Simulation summary

| Crystal | Space group | Theory | Remark | Result |
|---|---|---|---|---|
| Ni<sub>2</sub>CuTe<sub>2</sub>S<sub>4</sub> | No. 8 | r2SCAN+D3(BJ) | - | unit cell volume 314.1 Å³; number of formula units Z 2 |
| SrCa<sub>2</sub>In<sub>3</sub>Bi<sub>6</sub> | No. 12 | DFT (PBEsol) | - | unit cell volume 694.1 Å³; number of formula units Z 2 |
| Cs<sub>12</sub>Br<sub>13</sub> | No. 12 | r2SCAN+rVV10 | - | unit cell volume 4115 Å³; number of formula units Z 4 |
| LaAs<sub>2</sub>P | No. 6 | r2SCAN meta-GGA | - | unit cell volume 95.32 Å³; number of atoms in the cell 4; volume per atom 23.83 Å³ |
| monogermane (GeH<sub>4</sub>) | No. 217 | rev-vdW-DF2 | doubtful: two programs disagree under rev-vdW-DF2 | unit cell volume 146.0 Å³; number of atoms in the cell 10; volume per atom 14.60 Å³ |
| Zr2In | P63/mmc | GAM | - | unit cell volume 137.2 Å³; number of atoms in the cell 6 |
| Al<sub>2</sub>CTe | No. 115 | DFT (PBEsol) | - | unit cell volume (Z = 1) 74.49 Å³; volume per atom 18.62 Å³ |
| InAl<sub>4</sub>P<sub>3</sub>As<sub>2</sub> | No. 119 | DFT (PBEsol) | - | unit cell volume 445.9 Å³; number of formula units Z 2 |
| CdHgIn<sub>2</sub>F<sub>10</sub> | No. 2 | SevenNet-0 (machine-learned potential) | - | unit cell volume 236.5 Å³; number of formula units Z 1 |
| Pd<sub>3</sub>Ge | No. 221 | SevenNet-l3i5 (machine-learned potential) | - | unit cell volume (4 atoms) 61.21 Å³ |
| In<sub>6</sub>TeO<sub>12</sub> | No. 148 | DFT (PBEsol) | - | unit cell volume (hexagonal axes, Z = 3) 704.5 Å³; volume per atom 12.36 Å³ |
| Mg4Au3Ga | P4/mmm | PET-OMat-S (machine-learned potential) | - | unit cell volume (Z = 1) 145.7 Å³ |
| SrSiBi<sub>2</sub>O<sub>8</sub> | No. 147 | r2SCAN meta-GGA | - | unit cell volume (Z = 1) 166.0 Å³ |
| BiNiNpO<sub>6</sub> | No. 163 | r2SCAN+U | - | unit cell volume (Z = 2) 246.2 Å³ |
| CuAl | No. 221 | EAM (force field) | - | unit cell volume (Z = 1) 27.99 Å³ |
| LiMn<sub>2</sub>F<sub>6</sub> | No. 150 | PBE+U | - | unit cell volume (27 atoms) 321.6 Å³ |
| GaPSSe<sub>3</sub> | No. 1 | HSE06 hybrid DFT | - | unit cell volume 157.3 Å³; number of atoms in the cell 6 |
| Fe<sub>3</sub>PtCo<sub>4</sub> | No. 123 | DFT (PBEsol) | - | unit cell volume 91.70 Å³; number of formula units Z 1 |
| CdSrSc<sub>4</sub>O<sub>8</sub> | No. 162 | DFT (PBEsol) | - | unit cell volume 226.0 Å³; number of atoms in the cell 14 |
| LiZrRuIn | F-43m | r2SCAN meta-GGA | - | unit cell volume (16 atoms) 273.6 Å³; volume per atom 17.10 Å³ |
| HfTi<sub>2</sub>N | No. 65 | r2SCAN meta-GGA | - | unit cell volume (8 atoms) 118.6 Å³ |
| beta-BaHfP<sub>2</sub>O<sub>8</sub> | - | LDA+U | - | unit cell volume 170.9 Å³; number of formula units Z 1 |
| Ag<sub>5</sub>Al | No. 65 | DFT (PBEsol) | - | unit cell volume (12 atoms) 196.3 Å³; volume per atom 16.35 Å³ |
| CuAu-ordered InGaSb<sub>2</sub> | - | PET-MAD-S 1.6+D3(BJ) (machine-learned potential) | - | unit cell volume 125.5 Å³; number of formula units Z 1; volume per atom 31.38 Å³ |
| LiHgPO₄ | P4̄2₁m | r2SCAN+rVV10 | - | unit cell volume (Z = 2) 168.8 Å³; volume per atom 12.06 Å³ |
| Ca3VN3 | Cmcm | r2SCAN meta-GGA | - | unit cell volume (28 atoms) 442.4 Å³ |
| InSe<sub>2</sub> | No. 12 | r2SCAN+rVV10 | - | unit cell volume (12 atoms) 313.3 Å³ |
| CsRbAg<sub>2</sub>Br<sub>6</sub> | No. 119 | PET-OMat-S (machine-learned potential) | doubtful: the cells may differ in a second way, such as a distortion that only some of them made, so their differences needn't come from the stated change | unit cell volume (20 atoms) 683.2 Å³ |
| Ag2IrGa | Amm2 | r2SCAN meta-GGA | - | unit cell volume 2531 Å³; number of atoms in the cell 160 |
| HfCrN2 | P4/mmm | r2SCAN meta-GGA | - | unit cell volume (4 atoms) 42.28 Å³ |
| ZrGe<sub>2</sub>SiO<sub>8</sub> | No. 44 | rigid-ion Morse (force field) | - | unit cell volume 478.6 Å³; number of atoms in the cell 48 |
| PtRhSnO<sub>6</sub> | No. 102 | r2SCAN meta-GGA | - | unit cell volume 200.5 Å³; number of formula units Z 2 |